Calculated properties

- C6H16O14 in P-1, no. 2, (001) in-plane biaxial strain of -1%: r2SCAN+D3(BJ) conduction-band effective mass 0.67 m_e
- Fr2RbK3H6 in Cm, no. 8: DFT (r2SCAN) (remark: doubtful) conduction-band effective mass 0.45 m_e
- RbNd2CuSeS3 in Cmcm, no. 63: r2SCAN+rVV10 conduction-band effective mass 0.67 m_e
- C32H30N10O4S2 in P-1: r2SCAN+rVV10 conduction-band effective mass 6.30 m_e
- SbTaO4 in I41/a: DFT (r2SCAN) conduction-band effective mass 0.86 m_e
- Ge5SSe2Te2 in R3m, no. 160: DFT (r2SCAN) (remark: doubtful: the gap is so narrow that the bands may be inverted) conduction-band effective mass 0.24 m_e
- β-O, (0001) in-plane biaxial strain of +1%: DFT (LDA) conduction-band effective mass 2.59 m_e
- CsAuPbTe2 in Cmme, no. 67: optB88-vdW conduction-band effective mass 0.43 m_e
- CuCdAlS3 in Cm, no. 8: optB88-vdW conduction-band effective mass 0.17 m_e
- Cs2SCl4Br2 in I4/mmm: SCAN conduction-band effective mass 0.69 m_e
- Cs2Li4AsSb in Pmm2, no. 25: DFT (PBEsol) conduction-band effective mass 0.22 m_e
- InAl3As2Sb2 in R3m, no. 160: DFT (r2SCAN) conduction-band effective mass 0.11 m_e
- K3Ce2TmS6 in C2/m: r2SCAN+rVV10 conduction-band effective mass 1.90 m_e
- C26H28N6O4S2 in P-1, no. 2: r2SCAN+rVV10 conduction-band effective mass 11.00 m_e
- C8H5ClN4 in P-1, no. 2: r2SCAN+rVV10 conduction-band effective mass 4.20 m_e
- Rb2NaGaI4 in P2/m, no. 10: hybrid DFT (HSE06) conduction-band effective mass 0.53 m_e
- Na2MnGa2O6 in C2/m, no. 12: r2SCAN+U conduction-band effective mass 8.30 m_e
- CaSnB12 in Fm-3m, no. 225: DFT (r2SCAN) conduction-band effective mass 0.31 m_e
- KCuCdS2 in P2/c: r2SCAN+rVV10 conduction-band effective mass 0.50 m_e
- NaAgC2 in P4/mmm, no. 123: DFT (r2SCAN) conduction-band effective mass 0.37 m_e
- Li2Tl2NpS4 in C2/m, no. 12: DFT (r2SCAN) conduction-band effective mass 4.20 m_e
- Hf3Zr2S6Se4 in P3m1, no. 156: r2SCAN+D3(BJ) conduction-band effective mass 0.76 m_e
- Cs2NaSmBr6 in Fm-3m, no. 225: r2SCAN+rVV10 conduction-band effective mass 1.60 m_e
- T-YTaO4 in I41/a: DFT (r2SCAN) conduction-band effective mass 2.60 m_e
- KCrHfS4 in Pm, no. 6: DFT (r2SCAN) conduction-band effective mass 0.98 m_e
- K2Mo2O3(O2)4·4H2O in P-1, no. 2: DFT (r2SCAN) conduction-band effective mass 40.00 m_e
- SiO2 in P6_322, no. 182: DFT (r2SCAN) conduction-band effective mass 0.57 m_e; vs experiment: SiO2 (amorphous): electron mass = 0.5 m_e (film, tunnelling effective mass, thermally grown thin oxide, Fowler-Nordheim tunnelling)
- Mg2CdZn3O6 in P3m1, no. 156: DFT (PBEsol) conduction-band effective mass 0.24 m_e
- Sr2AgAuO4 in C2/m: DFT (r2SCAN) conduction-band effective mass 1.30 m_e
- Zr2SnPtS8 in P3m1, no. 156: DFT (LDA) conduction-band effective mass 0.56 m_e
- AuVO4 in Cc: r2SCAN+rVV10 conduction-band effective mass 2.10 m_e
- Sr2HoNbO6 in P2_1/c, no. 14: DFT (r2SCAN) conduction-band effective mass 1.00 m_e